Computed values

crystal & space group & case & method & remark & result \\
\hline
SrGaAlTe4 & P4/nbm & holes & HSE06 with spin–orbit coupling & - & highest power factor over relaxation time (300 K) 6.0 ×10¹⁰ W/(m K² s); highest power factor over relaxation time (600 K) 17 ×10¹⁰ W/(m K² s); highest power factor over relaxation time (900 K) 27 ×10¹⁰ W/(m K² s) \\
ordered SrZr₀.₂₅Ti₀.₇₅O₃ & Pmmm, no. 47 & n-type carriers & r²SCAN with spin–orbit coupling & - & highest power factor over relaxation time (300 K) 18 ×10¹⁰ W/(m K² s); highest power factor over relaxation time (600 K) 44 ×10¹⁰ W/(m K² s); highest power factor over relaxation time (900 K) 63 ×10¹⁰ W/(m K² s) \\
MgSnAsP & Cc & electrons & r²SCAN with spin–orbit coupling & - & highest power factor over relaxation time (300 K) 18 ×10¹⁰ W/(m K² s); highest power factor over relaxation time (600 K) 55 ×10¹⁰ W/(m K² s); highest power factor over relaxation time (900 K) 85 ×10¹⁰ W/(m K² s) \\
Li₂O₂ & P-62m, no. 189 & holes & r²SCAN with spin–orbit coupling & - & highest power factor over relaxation time (300 K) 15 ×10¹⁰ W/(m K² s); highest power factor over relaxation time (600 K) 39 ×10¹⁰ W/(m K² s); highest power factor over relaxation time (900 K) 62 ×10¹⁰ W/(m K² s) \\
YbMg₂Sb₂ & P-3m1, no. 164 & holes & HSE06 with spin–orbit coupling & - & highest power factor over relaxation time (300 K) 2.3 ×10¹⁰ W/(m K² s); highest power factor over relaxation time (600 K) 6.7 ×10¹⁰ W/(m K² s); highest power factor over relaxation time (900 K) 10 ×10¹⁰ W/(m K² s) \\
TlSbF₆ & R-3m, no. 166 & n-type carriers & r²SCAN with spin–orbit coupling & - & highest power factor over relaxation time (300 K) 12 ×10¹⁰ W/(m K² s); highest power factor over relaxation time (600 K) 30 ×10¹⁰ W/(m K² s); highest power factor over relaxation time (900 K) 44 ×10¹⁰ W/(m K² s) \\
Al₄(P₂S₆)₃ & C2, no. 5 & holes & r²SCAN with spin–orbit coupling & - & highest power factor over relaxation time (300 K) 15 ×10¹⁰ W/(m K² s); highest power factor over relaxation time (600 K) 25 ×10¹⁰ W/(m K² s); highest power factor over relaxation time (900 K) 27 ×10¹⁰ W/(m K² s) \\
ordered Ba₀.₇₅Sr₀.₂₅Si₂O₂N₂ & P1, no. 1 & n-type carriers & r²SCAN with spin–orbit coupling & - & highest power factor over relaxation time (300 K) 4.2 ×10¹⁰ W/(m K² s); highest power factor over relaxation time (600 K) 7.9 ×10¹⁰ W/(m K² s); highest power factor over relaxation time (900 K) 11 ×10¹⁰ W/(m K² s) \\
Ag₂Te₄O₁₁ & P-1, no. 2 & holes & r²SCAN with spin–orbit coupling & The holes are so heavy that they may hop rather than move in bands, which the calculation assumes & highest power factor over relaxation time (300 K) 4.6 ×10¹⁰ W/(m K² s); highest power factor over relaxation time (600 K) 4.3 ×10¹⁰ W/(m K² s); highest power factor over relaxation time (900 K) 4.3 ×10¹⁰ W/(m K² s) \\
KBrF₄ & I4/mcm, no. 140 & holes & r²SCAN with spin–orbit coupling & The holes are so heavy that they may hop rather than move in bands, which the calculation assumes & highest power factor over relaxation time (300 K) 1.6 ×10¹⁰ W/(m K² s); highest power factor over relaxation time (600 K) 0.88 ×10¹⁰ W/(m K² s); highest power factor over relaxation time (900 K) 0.59 ×10¹⁰ W/(m K² s) \\
layered LiNbO₂ & - & holes & HSE06 with spin–orbit coupling & - & highest power factor over relaxation time (300 K) 4.2 ×10¹⁰ W/(m K² s); highest power factor over relaxation time (600 K) 11 ×10¹⁰ W/(m K² s); highest power factor over relaxation time (900 K) 21 ×10¹⁰ W/(m K² s) \\
ordered WSe₁.₅S₀.₅ & P-6m2, no. 187 & n-type carriers & r²SCAN with spin–orbit coupling & The undoped crystal's own electrons and holes change the coefficient by 10 μV/K or more up to 10¹⁸ per cm³ at 600 K and up to 10¹⁹ at 900 K, and the second set's often at heavier doping and lower temperature too. Those values hang on the gap, and on giving electrons and holes the same relaxation time. r2SCAN usually makes a gap too narrow. HSE06 gives these bands a gap of 0.77 eV & highest power factor over relaxation time (300 K) 4.2 ×10¹⁰ W/(m K² s); highest power factor over relaxation time (600 K) 8.2 ×10¹⁰ W/(m K² s); highest power factor over relaxation time (900 K) 14 ×10¹⁰ W/(m K² s) \\
chalcopyrite CdGeAs₂ & - & n-type carriers & HSE06 with spin–orbit coupling & - & highest power factor over relaxation time (with a coefficient of at least 100 microvolt per K, 900 K) 4.0 ×10¹⁰ W/(m K² s) \\
Sr₂HfS₄ & Pbam, no. 55 & holes & HSE06 with spin–orbit coupling & - & highest power factor over relaxation time (with a coefficient of at least 100 microvolt per K, 300 K) 3.9 ×10¹⁰ W/(m K² s) \\
ordered Sr₀.₅Ca₀.₅S₃ & C2, no. 5 & n-type carriers & r²SCAN with spin–orbit coupling & - & highest power factor over relaxation time (300 K) 8.5 ×10¹⁰ W/(m K² s); highest power factor over relaxation time (600 K) 25 ×10¹⁰ W/(m K² s); highest power factor over relaxation time (900 K) 37 ×10¹⁰ W/(m K² s) \\
La2Pt2O7 & Fd-3m & holes & HSE06 with spin–orbit coupling & The holes are so heavy that they may hop rather than move in bands, which the calculation assumes & highest power factor over relaxation time (300 K) 9.7 ×10¹⁰ W/(m K² s); highest power factor over relaxation time (600 K) 15 ×10¹⁰ W/(m K² s); highest power factor over relaxation time (900 K) 18 ×10¹⁰ W/(m K² s) \\
Ag₂MgSiS₄ & I-42m, no. 121 & holes & HSE06 with spin–orbit coupling & - & highest power factor over relaxation time (300 K) 11 ×10¹⁰ W/(m K² s); highest power factor over relaxation time (600 K) 31 ×10¹⁰ W/(m K² s); highest power factor over relaxation time (900 K) 42 ×10¹⁰ W/(m K² s) \\
AgRhF₄ & P2₁/c, no. 14 & n-type carriers & HSE06 with spin–orbit coupling & - & highest power factor over relaxation time (300 K) 9.3 ×10¹⁰ W/(m K² s); highest power factor over relaxation time (600 K) 19 ×10¹⁰ W/(m K² s); highest power factor over relaxation time (900 K) 29 ×10¹⁰ W/(m K² s) \\
Cu₃VTeS₃ & R3m, no. 160 & holes & r²SCAN with spin–orbit coupling & The undoped crystal's own electrons and holes change the coefficient by 10 μV/K or more up to 10¹⁸ per cm³ at 900 K, and the second set's often at heavier doping and lower temperature too. Those values hang on the gap, and on giving electrons and holes the same relaxation time. r2SCAN usually makes a gap too narrow. HSE06 gives these bands a gap of 1.56 eV & highest power factor over relaxation time (with a coefficient of at least 100 microvolt per K, 300 K) 4.2 ×10¹⁰ W/(m K² s) \\
Y₆TeO₁₂ & R-3, no. 148 & holes & r²SCAN with spin–orbit coupling & - & highest power factor over relaxation time (300 K) 17 ×10¹⁰ W/(m K² s); highest power factor over relaxation time (600 K) 20 ×10¹⁰ W/(m K² s); highest power factor over relaxation time (900 K) 19 ×10¹⁰ W/(m K² s) \\
zinc-blende CdO & - & holes & r²SCAN with spin–orbit coupling & The undoped crystal's own electrons and holes change the coefficient by 10 μV/K or more up to 10¹⁹ per cm³ at 300 K, up to 10²⁰ at 600 K and up to 10²⁰ at 900 K, and the second set's often at heavier doping and lower temperature too. Those values, of which some even have their sign reversed, hang on the gap, and on giving electrons and holes the same relaxation time. r2SCAN usually makes a gap too narrow. HSE06 gives these bands a gap of 0.97 eV & highest power factor over relaxation time (300 K) 19 ×10¹⁰ W/(m K² s); highest power factor over relaxation time (600 K) 50 ×10¹⁰ W/(m K² s); highest power factor over relaxation time (900 K) 78 ×10¹⁰ W/(m K² s) \\
Ag2HgSnSe3S & Cm & holes & r²SCAN with spin–orbit coupling & The undoped crystal's own electrons and holes change the coefficient by 10 μV/K or more up to 10¹⁸ per cm³ at 300 K, up to 10¹⁹ at 600 K and up to 10²⁰ at 900 K, and the second set's often at heavier doping and lower temperature too. Those values, of which some even have their sign reversed, hang on the gap, and on giving electrons and holes the same relaxation time. r2SCAN usually makes a gap too narrow. HSE06 gives these bands a gap of 0.57 eV & highest power factor over relaxation time (300 K) 15 ×10¹⁰ W/(m K² s); highest power factor over relaxation time (600 K) 44 ×10¹⁰ W/(m K² s); highest power factor over relaxation time (900 K) 68 ×10¹⁰ W/(m K² s) \\
La2Pd2O5 & P42/m & electrons & HSE06 with spin–orbit coupling & - & highest power factor over relaxation time (with a coefficient of at least 100 microvolt per K, 300 K) 8.3 ×10¹⁰ W/(m K² s) \\
AgAlSiTe₄ & I-4, no. 82 & holes & r²SCAN with spin–orbit coupling & - & highest power factor over relaxation time (300 K) 13 ×10¹⁰ W/(m K² s); highest power factor over relaxation time (600 K) 33 ×10¹⁰ W/(m K² s); highest power factor over relaxation time (900 K) 44 ×10¹⁰ W/(m K² s) \\
C₁₄H₆AgN₇O₃ & Cm, no. 8 & holes & HSE06 with spin–orbit coupling & - & highest power factor over relaxation time (300 K) 12 ×10¹⁰ W/(m K² s); highest power factor over relaxation time (600 K) 14 ×10¹⁰ W/(m K² s); highest power factor over relaxation time (900 K) 13 ×10¹⁰ W/(m K² s) \\
Ga3AsSe3 & Cm & electrons & HSE06 with spin–orbit coupling & - & highest power factor over relaxation time (300 K) 6.2 ×10¹⁰ W/(m K² s); highest power factor over relaxation time (600 K) 22 ×10¹⁰ W/(m K² s); highest power factor over relaxation time (900 K) 44 ×10¹⁰ W/(m K² s) \\
Ba₆Te₂Se₃S & C2/m, no. 12 & n-type carriers & r²SCAN with spin–orbit coupling & - & highest power factor over relaxation time (600 K) 28 ×10¹⁰ W/(m K² s); highest power factor over relaxation time (900 K) 49 ×10¹⁰ W/(m K² s) \\
Ca3SiO5 & P63mc & holes & HSE06 with spin–orbit coupling & - & highest power factor over relaxation time (300 K) 21 ×10¹⁰ W/(m K² s); highest power factor over relaxation time (600 K) 29 ×10¹⁰ W/(m K² s); highest power factor over relaxation time (900 K) 34 ×10¹⁰ W/(m K² s) \\
NaMgAs & P4/nmm, no. 129 & n-type carriers & HSE06 with spin–orbit coupling & - & highest power factor over relaxation time (300 K) 3.2 ×10¹⁰ W/(m K² s); highest power factor over relaxation time (600 K) 14 ×10¹⁰ W/(m K² s); highest power factor over relaxation time (900 K) 32 ×10¹⁰ W/(m K² s) \\
La₃PtGa₅O₁₄ & P321, no. 150 & holes & HSE06 with spin–orbit coupling & The holes are so heavy that they may hop rather than move in bands, which the calculation assumes & highest power factor over relaxation time (300 K) 5.5 ×10¹⁰ W/(m K² s); highest power factor over relaxation time (600 K) 3.9 ×10¹⁰ W/(m K² s); highest power factor over relaxation time (900 K) 3.1 ×10¹⁰ W/(m K² s) \\
Hf₂Pt₂InSb & I-42d, no. 122 & n-type carriers & r²SCAN with spin–orbit coupling & The undoped crystal's own electrons and holes change the coefficient by 10 μV/K or more up to 10¹⁸ per cm³ at 900 K, and the second set's often at heavier doping and lower temperature too. Those values hang on the gap, and on giving electrons and holes the same relaxation time. HSE06 gives these bands a gap of 1.10 eV & highest power factor over relaxation time (300 K) 13 ×10¹⁰ W/(m K² s); highest power factor over relaxation time (600 K) 31 ×10¹⁰ W/(m K² s); highest power factor over relaxation time (900 K) 51 ×10¹⁰ W/(m K² s) \\
ScInO₃ & P6₃/mmc, no. 194 & n-type carriers & r²SCAN with spin–orbit coupling & - & highest power factor over relaxation time (300 K) 2.3 ×10¹⁰ W/(m K² s); highest power factor over relaxation time (600 K) 6.5 ×10¹⁰ W/(m K² s); highest power factor over relaxation time (900 K) 12 ×10¹⁰ W/(m K² s) \\